## trigonal TiSnZrS6 in P-31c, #163
rev-vdW-DF2 results
theoretical band gap: 0.20 eV

## orthorhombic Au2GaBi in Pmmn, #59
r2SCAN results
electrons per atom (filled shells, Au 5d): 9.6
band centre from the Fermi level (filled shells, Au 5d): -5.02 eV
electrons per atom (filled shells, Ga 4s): 1.5
band centre from the Fermi level (filled shells, Ga 4s): -6.33 eV
electrons per atom (filled shells, Ga 4p): 2.1
band centre from the Fermi level (filled shells, Ga 4p): -3.79 eV